Calculated properties

Q: What does r2SCAN+rVV10 give for Fr2NaMnAs2 (Ibam)?
A: The E above hull is 9 meV/atom, the density of states at the Fermi level is 0.20 per eV per atom, the γ_band is 2.88 mJ/(mol K²), the D_calc is 5.84 g cm⁻³ and the E_form (SOC) is -0.575 eV atom⁻¹.

Task: estimate the r2SCAN+rVV10 result for ordered Ca4Sb2.5P0.5 (I-4, #82).
Answer: E above hull 47 meV/atom, energy of cohesion 3.70 eV atom⁻¹, density of states at the Fermi level 0.64 per eV per atom, γ_band 10.57 mJ/(mol K²), D_calc 3.95 g cm⁻³ and E_form (SOC) -1.193 eV atom⁻¹

Q: What does PBEsol+DMFT give for Rh3Co (Pm-3m, #221)?
A: The Sommerfeld coefficient γ is 25.212 mJ/(mol K²).

Q: What does PBEsol+DMFT give for TiWC (Pmn21, #31)?
A: The Sommerfeld coefficient γ is 1.263 mJ/(mol K²).

Q: What does PBEsol+DMFT give for Ni8Ge (I4/mmm, #139)?
A: The Sommerfeld coefficient γ is 78.471 mJ/(mol K²).

Task: estimate the r²SCAN result for SrAgTe2S4 (I-42m).
Answer: E above hull 107 meV/atom, energy of cohesion 3.18 eV atom⁻¹, density of states at the Fermi level 0.23 per eV per atom, γ_band 4.32 mJ/(mol K²), D_calc 4.94 g cm⁻³ and E_form (SOC) -0.550 eV atom⁻¹

Q: What does PBEsol+DMFT give for Co5AlCu (I4mm, #107)?
A: The Sommerfeld coefficient γ is 73.29 mJ/(mol K²).

Q: What does r2SCAN+rVV10 give for La6As5S (C2/m, #12)?
A: The E above hull is 0.0 meV/atom, the energy of cohesion is 5.61 eV atom⁻¹, the density of states at the Fermi level is 0.21 per eV per atom, the γ_band is 5.9 mJ/(mol K²) and the D_calc is 5.97 g cm⁻³.